Simulation summary

1. Ba3In2O9U in P-3m1, No. 164: DFT (r2SCAN) unit cell volume (15 atoms) 232.3 Å³, volume per atom 15.49 Å³
2. Co2Ag2Ir3 in Cm: HSEsol (remark: doubtful: it relaxed to a cell whose proportions differ from the given one's by over 8%) unit cell volume 202.3 Å³, number of formula units Z 2
3. Bi2Br9K3 in P1, No. 1: r2SCAN+rVV10 unit cell volume (Z = 1) 492.0 Å³
4. AuSb in Pnma, No. 62: DFT (r2SCAN) (remark: doubtful) unit cell volume (Z = 4) 185.1 Å³